Simulation summary

- C9H11Cu2N15 (P-1): r2SCAN+rVV10 mean Cu Bader volume 11.1 Å^3, mean C Bader volume 10.1 Å^3, mean N Bader volume 13.7 Å^3, mean H Bader volume 5.3 Å^3